compound & space group & system & method & remark & result \\
\hline
Ba$_{3}$EuBr$_{8}$ & I4/mmm & - & r2SCAN+rVV10 & - & principal EFG component V$_{zz}$ at the Eu site 0.022 ×10²¹ V/m²; Eu quadrupolar asymmetry parameter η$_{Q}$ 0.00; abs(C$_{Q}$) for Eu 0.488 MHz; max. NQR freq. (Eu) 0.146 MHz; principal EFG component V$_{zz}$ at the Br site 2.33 ×10²¹ V/m²; Br quadrupolar asymmetry parameter η$_{Q}$ 0.14 \\
C$_{7}$H$_{9}$LiO$_{9}$S & P$\bar{1}$ & - & r2SCAN+rVV10 & - & electron effective mass along the a axis 2.5 m_0 \\
UBC & Cmcm & under biaxial strain of +2.4% in the (001) plane, other dimensions fixed & DFT (PBEsol) & without LO-TO splitting & highest Γ-point phonon frequency 912 cm⁻¹ \\
Ba2Ir3Al9 & Cmcm & - & r2SCAN meta-GGA & - & 5d-projected local density of states at the Fermi level per eV per barium atom 0.35; 5d-projected local density of states at the Fermi level per eV per iridium atom 0.23; 3p-projected local density of states at the Fermi level per eV per aluminum atom 0.21 \\